| formula | symmetry | case | functional | remark | γ_surf [J m-2] |
|---|---|---|---|---|---|
| triclinic NaLuP2S6 | P-1, No. 2 | (101) face, S-terminated, with S and S beneath | DFT (r2SCAN) | - | 0.26 |
| Al15Ti8IrO40 | Pm | (10-1) surface | DFT (r2SCAN) | - | 1.07 |
| monoclinic Bi2O2(SO4) | C2/c, No. 15 | (31-1) face | DFT (r2SCAN) | - | 0.47 |
| orthorhombic V3C | Pmmn, No. 59 | (100) face, 4.1-Å-thick slab | DFT (PBEsol) | - | 2.71 |
| cubic lead(IV) sulfide | Fd-3m, No. 227 | (311) face | DFT (r2SCAN) | - | 0.06 |
| tetragonal Zn3MnS4 | P-4m2, No. 115 | (113) face | DFT (r2SCAN) | - | 0.67 |
| SnW2O8 | P2/c | (111) surface | DFT (r2SCAN) | - | 0.58 |
| monoclinic MgIrSbS3 | P21, No. 4 | (100) face | r²SCAN+rVV10 | - | 0.88 |
| tetragonal Ba4SrZn5 | P4/mmm, No. 123 | (110) face, 11.2-Å-thick slab | PET-OMAD-S (machine-learned potential) | - | 0.36 |
| tetragonal MgCu4P2 | P42/mnm, No. 136 | (001) face, 7.4-Å-thick slab | HSEsol | doubtful: it includes the strain energy of another functional's geometry | 0.99 |
| monoclinic Zr2N2O | C2/m, No. 12 | (010) face, 8.5-Å-thick slab | DFT (r2SCAN) | - | 1.30 |
| orthorhombic Cu4Se5S | Pmmn, No. 59 | (101) face | DFT (r2SCAN) | - | 0.34 |
| orthorhombic Er2HfS5 | Pbam, No. 55 | (010) face | r²SCAN+rVV10 | - | 0.34 |
| marcasite-type cobalt diselenide | - | (120) face | DFT (r2SCAN) | - | 0.51 |
| Rh13Pt3 | Amm2 | (011) surface | DFT (r2SCAN) | - | 2.48 |
| LaY2Ge4 | Immm | (110) surface | DFT (r2SCAN) | - | 0.88 |
| monoclinic YSc5N6 | C2/m, No. 12 | (131) face, YSc5N6-terminated, with YSc5N6 beneath | DFT (r2SCAN) | - | 1.26 |
| orthorhombic Ir4ZnB3 | Pmmm, No. 47 | (001) face, terminated by a half-occupied layer of Zn, with Ir, B and Ir beneath | DFT (r2SCAN) | - | 1.54 |
| triclinic KSb2Se4 | P-1, No. 2 | (10-1) face | DFT (r2SCAN) | - | 0.13 |
| rhombohedral silver antimony telluride | - | (11-23) face | DFT (r2SCAN) | perhaps lowered by a distortion | 0.27 |
| rhombohedral PdZrF6 | R-3, No. 148 | (01-12) face, F-terminated, with 2 F beneath | DFT (r2SCAN) | - | 0.39 |
| tetragonal K4Zn2Sn12Ge9 | P42/mmc, No. 131 | (001) face | DFT (r2SCAN) | may be polar | 0.66 |
| orthorhombic Fe5CoGa2 | Pbam, No. 55 | (201) face | DFT (r2SCAN) | - | 1.91 |
| monoclinic K2HgTe2 | C2/m, No. 12 | (010) face, 3.5-Å-thick slab | DFT (r2SCAN) | - | 0.15 |
| trigonal SrRh2O6 | P-31m, No. 162 | (11-20) face, 10.4-Å-thick slab | MACE-MPA-0 (machine-learned potential) | - | 0.70 |
| BeZnTe2 | I-42d | (110) surface, 10.3 Å film | TM | doubtful: it includes the strain energy of another functional's geometry | 0.44 |
| orthorhombic Li2CdCl4 | Imma, No. 74 | (101) face | DFT (r2SCAN) | - | 0.22 |
| orthorhombic BaLaGa3O7 | Cmm2, No. 35 | (021) face | DFT (r2SCAN) | may be polar | 1.15 |
| orthorhombic HfVTc | Imma, No. 74 | (103) face | DFT (r2SCAN) | - | 2.89 |
| Ba2ZnO2F2 | I4/mmm | (105) surface, ending in half a plane of O over BaF | DFT (r2SCAN) | - | 0.62 |
| Ir3Rh2 | I4/mmm | (110) surface, 5.7 Å film | DFT (r2SCAN) | - | 2.97 |
| CaCo2F6 | P-31m | (11-20) surface, ending in 2 F over F | r²SCAN+U | - | 0.70 |